Computed values

compound & symmetry & system & method & remark & result \\
\hline
Bi₂NiO₅ & P1̄ & - & r²SCAN+U+rVV10 & - & ΔEf -1.2 eV per atom \\
Li3Cr2TiSe6 & C2/m & - & r2SCAN meta-GGA & - & DOS effective mass md* of the conduction band 3.9 m_e; electron effective density of states (Nc) at room temperature 1.9e+20 per cm³; CB1–CB2 separation within the CBM spin channel 0.02 eV; energy separation to the opposite-spin conduction band minimum 0.25 eV; hole effective mass 3.5 m_e; effective hole mass for density of states calculations 5.9 m_e \\
CuAlBr₂Cl₂ & C2 & - & r²SCAN+rVV10 shifted to the HSE06 gap & - & photon energy at which the direct absorption coefficient reaches 1 μm⁻¹ 4.57 eV; calculated absorption onset energy minus bandgap 0.19 eV; photon energy at which the direct absorption coefficient reaches 10 μm⁻¹ 5.79 eV; direct absorption coefficient at 589 nm 0.00 per μm; photovoltaic efficiency limit of a 0.5 μm film from direct optical transitions 0.0 % \\
Ca₂Ir₃O₈ & C2/m & - & r2SCAN meta-GGA & - & abs(m_spin) on Ir (SOC) 0.33 μ_B \\
Ba₂NiUO₆ & Fm3̄m & - & r²SCAN+U with the gap of HSE06, with independent particles & - & optical constant k of the film at 248 nm 0.40; film n at 248 nm 2.80 \\
SrLaO₄(010) surface & Cm & 10.1 Å film & HISS & - & calculated electronic band gap 0.0 eV \\
BaLa₂SnO₆ & R3 & -1.5% uniaxial strain along [0001] & RS-DDH & - & calculated smallest direct gap 5.804 eV \\
Sc2AuSi2 & P4/mbm & - & r2SCAN meta-GGA & - & number of 3d electrons per scandium atom in filled states 2.0; centre of gravity of the occupied Sc 3d states with respect to the Fermi energy -1.98 eV; number of 5d electrons per gold atom in filled states 9.5; centre of gravity of the occupied Au 5d states with respect to the Fermi energy -5.56 eV; number of 3p electrons per silicon atom in filled states 3.2; centre of gravity of the occupied Si 3p states with respect to the Fermi energy -3.57 eV \\
FeTe & P6₃/mmc & - & GGA-PBEsol & - & magnetic moment 0.7 Bohr magnetons per atom \\
LaScZn₁₀ & Pmmm & - & r2SCAN meta-GGA & - & wavelength of the reflectance dip 540 nm; reflectivity at the dip 56 % \\
La₃SnN₂ & Pmmn & - & r²SCAN+rVV10 & - & B0 57 GPa \\
BaTe₂ & I4/mcm & As substitutional on Te (As_{Te}) & r²SCAN+rVV10 with HSE06 band edges & - & ε(0/−1) − Ev 0.31 eV; Ec − ε(0/−1) 0.81 eV \\
SrLaTa2O3N3 & P1 & electrons & r²SCAN+SOC & - & peak thermoelectric power factor per relaxation time at room temperature for a thermopower magnitude of 100 μV/K or more 6.6 ×10¹⁰ W/(m K² s) \\
amorphous Sb23Se58Te19 & - & - & r²SCAN+rVV10 & - & volumetric mass density 5.205 g/cc; average bond length 2.632 Å; formation energy E_f -0.062 eV per atom \\
perovskite SmCrO₃ & - & - & optB86b-vdW & - & vL 6.54 km/s; transverse sound speed cT 3.53 km/s; θD 521 K \\
non-crystalline antimony-selenium (23 at.% Sb and 77 at.% Se) & - & - & r²SCAN+rVV10 & a learned potential made the glass; this method failed its lab check; its conductivities tend to be low & thermal conductivity (Allen-Feldman, 300 K) 0.149 W/mK; thermal diffusivity at room temperature 0.113 mm²/s \\
CeYP₂ & R3̄m & - & r2SCAN meta-GGA & - & real dielectric function ε1(633 nm) 9.7; imaginary dielectric function ε2(633 nm) 12 \\
C₅H₅Cs & Pnma & - & HSE06 hybrid DFT & - & calculated electronic band gap 5.0 eV \\
HfZr₂TiN & P4/mmm & - & r2SCAN meta-GGA & - & abs(CQ) for Zr 52.8 MHz; position of the highest-frequency peak in the zirconium NQR spectrum 15.8 MHz; zz component of the Ti electric-field-gradient tensor in its principal axis system 0.60 ×10²¹ V/m²; η of the EFG at Ti 0.00; abs(CQ) for Ti 3.61 MHz; position of the highest-frequency peak in the titanium NQR spectrum 0.774 MHz \\
Ta₃GaC₂(101̄1) surface & P6₃/mmc & - & r2SCAN meta-GGA & - & surface energy σ 2.4 J/m2 \\
TiNbMoRu & F4̄3m & - & HSE06 hybrid DFT & - & minimum optical phonon frequency ω_min at the Γ point (imaginary modes negative) 201.9 1/cm \\
Ca₈MgAg₂ & Immm & - & r2SCAN meta-GGA & - & number of 4d electrons per silver atom in filled states 9.9; centre of gravity of the occupied Ag 4d states with respect to the Fermi energy -5.20 eV \\
La4Ir & I41/amd & - & r2SCAN meta-GGA & - & DOS at the Fermi level (SOC included) 0.94 per eV per atom; cohesive energy per atom with spin-orbit coupling (SOC) 4.79 eV per atom \\
Ba₃Ho₂Cu₂PtO₁₀ & C2/m & - & r²SCAN+U & - & number of 5p electrons per barium atom in filled states 5.9; occupied Ba 5p band center relative to the valence band maximum -11.24 eV; number of 5d electrons per holmium atom in filled states 1.3; occupied Ho 5d band center relative to the valence band maximum -2.86 eV; number of 3d electrons per copper atom in filled states 9.3; occupied Cu 3d band center relative to the valence band maximum -3.84 eV \\